First-principles data

Crystal & Symmetry & Theory & Remark & Result \\
\hline
CoNi2Si6 & P-3m1 & DFT (PBE) & - & volume of the conventional unit cell 118.6 Å³; number of atoms in the cell 9 \\
lithium indium hafnium oxide LiInHf₂O₆ & #25 & MACE-MPA-0 (machine-learned potential) & - & volume of the conventional unit cell (10 atoms) 146.2 Å³ \\
sodium vanadium chromium oxide Na₂V₂CrO₇ & #113 & PBE+U & - & volume of the conventional unit cell 393.4 Å³; number of atoms in the cell 24; volume per atom 16.39 Å³ \\
bcc Ru & - & DFT (PBEsol) & - & volume of the conventional unit cell 27.48 Å³; number of atoms in the cell 2 \\
BeCu2Br2Cl2 & Fmm2 & PET-OMat-S+D3(BJ) (machine-learned potential) & - & volume of the conventional unit cell 589.2 Å³; number of atoms in the cell 28 \\
yttrium scandium gold carbide Y₂ScAuC & #123 & DFT (r2SCAN) & - & volume of the conventional unit cell 105.3 Å³; number of atoms in the cell 5 \\
antiperovskite Ti₃TlC & - & DFT (PBE) & - & volume of the conventional unit cell (Z = 1) 77.11 Å³ \\
In2SbCl & R-3m & DFT (PBE) & - & volume of the conventional unit cell (hexagonal axes, Z = 3) 372.3 Å³ \\
strontium silver phosphide Sr₂AgP & #166 & DFT (PBEsol) & - & volume of the conventional unit cell (hexagonal axes, Z = 3) 378.9 Å³ \\
strontium chromium fluoride SrCrF₆ & #166 & DFT (PBEsol) & - & volume of the conventional unit cell (hexagonal axes, Z = 3) 297.4 Å³; volume per atom 12.39 Å³ \\
MnBe3 & P63/mmc & DFT (r2SCAN) & - & volume of the conventional unit cell 71.92 Å³; number of formula units Z 2 \\
HfSnGeSiO8 & P-1 & DFT (PBEsol) & - & volume of the conventional unit cell 127.3 Å³; number of atoms in the cell 12 \\
nickel silicide NiSi & #12 & DFT (PBEsol) & - & volume of the conventional unit cell 189.0 Å³; number of formula units Z 8 \\
CdCr8Ge3Se16 & R3m & DFT (r2SCAN) & - & volume of the conventional unit cell (hexagonal axes, Z = 3) 1911 Å³ \\
BaNi₂Sn₂ intermetallic & #12 & DFT (r2SCAN) & - & volume of the conventional unit cell (Z = 2) 233.8 Å³; volume per atom 23.38 Å³ \\
ScIrCoIn intermetallic & #216 & DFT-LDA & - & volume of the conventional unit cell 241.3 Å³; number of atoms in the cell 16; volume per atom 15.08 Å³ \\
lanthanum ruthenium rhodium arsenide LaRu₃Rh₃As₄ & #187 & DFT-LDA & - & volume of the conventional unit cell 167.1 Å³; number of formula units Z 1 \\
Ac₅Ni₂Pd₂In intermetallic & #63 & DFT (r2SCAN) & - & volume of the conventional unit cell 1158 Å³; number of atoms in the cell 40 \\
magnesium cadmium mercury sulfide MgCdHg₂S₄ & #6 & optB88-vdW & - & volume of the conventional unit cell 205.8 Å³; number of atoms in the cell 8 \\
NiAgPd₂Au₂ intermetallic & #156 & DFT (PBEsol) & - & volume of the conventional unit cell 90.77 Å³; number of atoms in the cell 6 \\
cubic Laves phase HoRh₂ & - & r²SCAN+D3 & - & volume of the conventional unit cell 409.4 Å³; number of formula units Z 8; volume per atom 17.06 Å³ \\
chromium manganese boride Cr₂MnB₂ & #127 & DFT (PBEsol) & not the ground state & volume of the conventional unit cell 85.41 Å³; number of formula units Z 2; volume per atom 8.541 Å³ \\
scandium aluminum oxide ScAlO₃ & #155 & SevenNet-l3i5+D3(BJ) (machine-learned potential) & - & volume of the conventional unit cell (hexagonal axes) 304.2 Å³; number of formula units Z 6; volume per atom 10.14 Å³ \\
potassium bismuth sulfide KBiS₂ & #166 & revPBE & - & volume of the conventional unit cell (hexagonal axes) 349.4 Å³; number of formula units Z 3 \\